Computed values

We ran HSE on GdGaO3 (gadolinium orthogallate) (C2/m) (remark: another spin order may be lower) and found that its net moment per formula unit is 7.0 μB.
We ran r²SCAN on RbIn2Sn2As5 (P-4m2) and found that its magnetic moment is 0.00 μB/formula unit.
When MnNi6 (C2/m) is calculated with HSE (remark: another spin order may be lower), the magnetic moment per formula unit is 8.81 μB.
We ran r2SCAN+rVV10 on CsTlCuVTe4 (Cc) and found that its magnetic moment is 0.00 μB per formula unit.
When LiWN2 (P63/mmc) is calculated with vdW-DF3-opt2, the net magnetic moment is 0.00 μB per formula unit.
We ran HSE on Zr2MoO6 (P-1) (remark: the magnetic order is undecided) and found that its total magnetic moment is 0.00 μB per formula unit.
We ran r²SCAN on Li6Zr2O7 (C2/c) and found that its total spin moment is 0.00 μB/formula unit.
When PaO2Cl (Cmcm) is calculated with r2SCAN+rVV10, the total magnetic moment is 0.00 μB/formula unit.
We ran PBEsol+U+SOC on TmPtP (P-6m2) (remark: other calculations of this phase find no net moment) and found that its total magnetic moment per formula unit is 1.69 μB.
We ran LDA on Y2Co2Te (P-6m2) and found that its net moment is 0.48 μB/formula unit.
We ran r²SCAN on Li15Mg3N7 (P3m1) and found that its net magnetic moment is 0.00 μB/formula unit.
When MnCoAl2 (Cmcm) is calculated with r²SCAN, the M_tot is 0.00 μB per formula unit.